Simulation summary

* NaBaAs in P-6m2: r²SCAN hole eff. mass (directional harmonic avg.) 0.132 m_e
* t-ZrO2, tungsten at the zirconium position: HSE06 (4-/3-) thermodynamic transition level above the valence band edge 5.21 eV, (4-/3-) thermodynamic transition level below the conduction band edge 0.51 eV
* ordered Ta0.6Nb0.4N in P-6m2: SevenNet-0 (machine-learned potential) (remark: without LO-TO splitting) ω_max(Γ) 605 1/cm
* ordered Ru3Al2.5Ga1.5 in Pm: HSE06 theoretical bandgap energy 0.00 eV
* ScRh2NiB in P4/mmm: LDA heat of formation -0.72 eV per atom
* IrBiO4 in P-1, neutral vacancy on the iridium sublattice, 36-atom host supercell, chemical potentials taken from the elemental phases: r²SCAN (remark: doubtful) E_f 5.98 eV
* Mn2WO7 in P21/c: r²SCAN+U+rVV10 theoretical Eg (direct) 1.38 eV
* GdAg2In in Fm-3m: r²SCAN intraband plasma frequency 4.46 eV, RMS Fermi velocity 6.85 ×10⁵ m/s, ρλ 18.1 ×10⁻¹⁶ Ω m²
* BaSr5Zr6O18 in P-6m2: N12-SX theoretical bandgap energy 5.10 eV
* K3YF6 in P21/c: revPBE (remark: without LO-TO splitting) ω_max(Γ) 428 1/cm
* Ca2Ir2Zn in Immm: r²SCAN volume 20.4 A^3/atom
* Ni5Pt3 in P4/mmm: r²SCAN (remark: the magnetic order is undecided) magnetization M 0.63 μB/atom
* ordered Ta0.5Nb0.5Te2 in P-6m2: r²SCAN+rVV10 tellurium 5p occupation number per atom 4.2, DOS-weighted average of E − EF over occupied Te 5p states -2.78 eV
* TiMo4 in C2/m, (010)-plane biaxial strain: +1%: EAM (force field) strain energy 3.709 meV atom⁻¹, mean biaxial stress (tension positive) 3.646 GPa
* MgGe2O5 in P-1, at 300 K: r²SCAN cubic anharmonicity of the forces at classical thermal amplitudes as a percentage of the harmonic term 13, percentage contribution of four-phonon processes to the scattering of heat-carrying phonons 6, off-diagonal contribution to lattice thermal conductivity in percent 6
* PdCu3Au4 in P4/mmm: r²SCAN Pd 4d partial density of states at the Fermi level per eV per Pd atom 0.36, Cu 3d partial density of states at the Fermi level per eV per Cu atom 0.10, Au 5d partial density of states at the Fermi level per eV per Au atom 0.092